DFT-r2SCAN gives Cu₂LaNdO₂Te₂ (P4mm) a La-site Vzz of 9.84 ×10²¹ V/m², an asymmetry parameter of the electric field gradient at La of 0.00, a La quadrupolar coupling constant CQ (absolute value) of 49.0 MHz, a maximum lanthanum nuclear quadrupole resonance (NQR) frequency of 10.5 MHz, a Cu-site Vzz of -0.58 ×10²¹ V/m² and an asymmetry parameter of the electric field gradient at Cu of 0.05.

DFT-r2SCAN predicts that Ba₂Ge₃InPt₄ (P4̄m2) has an imaginary part of the interband dielectric function at 0.5 eV of 73, an imaginary part of the interband dielectric function at 0.75 eV of 47, an imaginary part of the interband dielectric function at 1 eV of 33, an imaginary part of the interband dielectric function at 1.25 eV of 26, an imaginary part of the interband dielectric function at 1.5 eV of 21 and an imaginary part of the interband dielectric function at 2 eV of 17.